First-principles data

KBaAs (P-62m) was studied in r2SCAN, where its volume of the conventional unit cell equals 315.0 Å³ and its number of atoms in the cell equals 9.
Within PBE, hexagonal Gd2O2S (P-3m1) is found to have a volume of the unit cell (5 atoms) of 86.71 Å³.
LiNbSO (Imm2) was studied in SevenNet-l3i5 (machine-learned potential), where its cell volume V (Z = 8) equals 515.0 Å³ and its volume per atom equals 16.09 Å³.
Within HSE06, YGaAl2N4 (Pmm2) is found to have a volume of the unit cell (8 atoms) of 98.20 Å³.